DFT results

r2SCAN gives NbW2 (Fmmm) a hyperbolic spectral bandwidth Δ(ħω) of 0.00 eV and an average interband dielectric loss factor ε″ over the 800–2500 nm band of 39.
r2SCAN gives ThCr2Si2-type LaPd2As2 a hyperbolic spectral bandwidth Δ(ħω) of 0.00 eV and an average interband dielectric loss factor ε″ over the 800–2500 nm band of 27.
r2SCAN predicts that SrCaSnN (Cmcm) has a hyperbolic spectral bandwidth Δ(ħω) of 1.79 eV and an average interband dielectric loss factor ε″ over the 800–2500 nm band of 3.2.
r2SCAN gives Ba2Mg3Pt2 (C2/m) a hyperbolic spectral bandwidth Δ(ħω) of 0.00 eV and an average interband dielectric loss factor ε″ over the 800–2500 nm band of 35.